Q: What does PBEsol+DMFT give for SnZrVTe6 (space group Cm)?
A: The linear specific heat coefficient γ is 28.386 mJ/(mol K²).

Q: What does r2SCAN, harmonic, at constant volume give for tetragonal YSi2?
A: The harmonic heat capacity at 298 K by r2SCAN is 67.2 J/(mol K).

Q: What does r2SCAN+U give for AgCuRhO4 (space group Imma)?
A: The formation energy relative to the convex hull is 68 meV atom⁻¹, the DOS at the Fermi level is 0.45 per eV per atom, the unrenormalised electronic heat capacity coefficient is 7.35 mJ/(mol K²) and the theoretical density is 6.70 g/cc.

Task: estimate the r2SCAN+rVV10 result for PuBr2 (space group P63mc).
Answer: formation energy relative to the convex hull 38 meV atom⁻¹, cohesive energy (E_coh) 4.00 eV per atom, DOS at the Fermi level 0.40 per eV per atom, unrenormalised electronic heat capacity coefficient 2.85 mJ/(mol K²), theoretical density 7.32 g/cc and formation energy with SOC -1.721 eV per atom

Task: estimate the DFT-r2SCAN result for Ba12MgZn5 (space group Immm).
Answer: formation energy relative to the convex hull 31 meV atom⁻¹, cohesive energy (E_coh) 1.96 eV per atom, DOS at the Fermi level 0.73 per eV per atom, unrenormalised electronic heat capacity coefficient 31.0 mJ/(mol K²) and theoretical density 4.06 g/cc

Task: estimate the DFT-r2SCAN result for Cu2HgSiS4 (space group I-42m).
Answer: min. optical phonon freq. at Γ (imag. as negative) 44.62 cm⁻¹, mean linear thermal expansivity at 300 K 9.454 ppm/K, Grüneisen parameter at 300 K 1.194, isobaric heat capacity Cp at T = 300 K 179.28 J/(mol K) and S_298.15 255.20 J/(mol K)

Q: What does PBEsol+DMFT give for Pd2AgAs (space group Fm-3m)?
A: The linear specific heat coefficient γ is 3.508 mJ/(mol K²).

Task: estimate the PBEsol+DMFT result for a sheet of CoO2 (space group R-3m) (1 layer).
Answer: linear specific heat coefficient γ 28.500 mJ/(mol K²)

Q: What does a learned potential, harmonic, at constant volume, without any electrons' part, on a structure that the potential relaxed and DFT didn't give for SeO2 (space group P212121)?
A: The constant-volume heat capacity CV at 298 K (MLIP, harmonic approximation) is 55.8 J/(mol K).
Experiment gives SeO2 (P42/mbc) a heat capacity of 58 J/(mol K).

Q: What does DFT-r2SCAN give for Nb3Fe (space group P21/m)?
A: The formation energy relative to the convex hull is 148 meV atom⁻¹, the cohesive energy (E_coh) is 5.86 eV per atom, the DOS at the Fermi level is 0.74 per eV per atom, the unrenormalised electronic heat capacity coefficient is 7.00 mJ/(mol K²) and the theoretical density is 8.39 g/cc.

Q: What does DFT-r2SCAN give for CuScOS (space group R-3m)?
A: The lattice vibrational entropy at 50 K is 8.0 J/(mol K), the lattice vibrational entropy at 100 K is 28.0 J/(mol K), the lattice vibrational entropy at 200 K is 69.2 J/(mol K), the lattice vibrational entropy at 298 K is 101.2 J/(mol K), the lattice vibrational entropy at 600 K is 165.2 J/(mol K) and the lattice vibrational entropy at 1000 K is 215.2 J/(mol K).

Task: estimate the r2SCAN+U result for Ag3MnF8 (space group R-3).
Answer: isochoric heat capacity CV at T = 50 K 86 J/(mol K), isochoric heat capacity CV at T = 100 K 154 J/(mol K), isochoric heat capacity CV at T = 200 K 229 J/(mol K), isochoric heat capacity CV at T = 298 K 260 J/(mol K), isochoric heat capacity CV at T = 600 K 288 J/(mol K) and isochoric heat capacity CV at T = 1000 K 295 J/(mol K)